Computed values

| formula | space group | case | method | remark | result |
|---|---|---|---|---|---|
| CsLiRuCl₆ | P312, No. 149 | - | r2SCAN+rVV10 | - | density of states effective mass for electrons 7.6 m_e; effective conduction band density of states (300 K) 5.2e+20 cm⁻³; energy difference from the first conduction band to the next with the same spin 0.04 eV; E_CBM(opposite spin) − E_CBM 1.49 eV; effective mass of holes 11 m_e; density of states effective mass of holes 7.0 m_e |
| CaMg2Cu2 | C2/m | (001) surface, 10.0 Å film | MS-B86bl | - | electron work function 3.25 eV |
| Fe3AlC | R-3m | - | r2SCAN | - | ρ 6.18 g cm⁻³; energy relative to competing phases 118 meV per atom; atomisation energy per atom 5.07 eV atom⁻¹; electronic density of states at the Fermi level N(E_F) 0.64 per eV per atom |
| LaFeGa₃ | Pm3̄m, No. 221 | - | r2SCAN | - | mean atoms-in-molecules (AIM) basin volume for La 23.6 Å³; mean atoms-in-molecules (AIM) basin volume for Fe 14.0 Å³; mean atoms-in-molecules (AIM) basin volume for Ga 20.3 Å³ |
| BaGeTeO₆ | P312, No. 149 | V_{Te}, under the most favorable growth conditions for the defect | r2SCAN with HSE06 band edges | further charges may be stable | formation energy (E_F = E_g/2) 8.91 eV |
| CuNi₉O₁₀ | P1̄, No. 2 | (120) surface plane, top layer O, then CuNi₉O₈, from the bulk band edges | r2SCAN+U | - | surface electron affinity 3.72 eV |
| Pt₂VGa | P4/mmm, No. 123 | - | r2SCAN | - | mean atoms-in-molecules (AIM) basin volume for Pt 18.8 Å³; mean atoms-in-molecules (AIM) basin volume for V 10.3 Å³; mean atoms-in-molecules (AIM) basin volume for Ga 10.6 Å³ |
| Cs₂CoO₃ | Cmcm, No. 63 | - | HSE06 | - | calculated minimum direct band gap 3.05 eV |